DFT results

LaCd3As3 (Cmcm) by r2SCAN, harmonic => edge wavenumber ratio ν_high/ν_low for the first gap in the r2SCAN lattice vibration spectrum (1 in the absence of a gap) 1, ZPVE (r²SCAN) 21.9 meV atom⁻¹, r2SCAN vibrational entropy at 298 K 305.2 J/(mol K)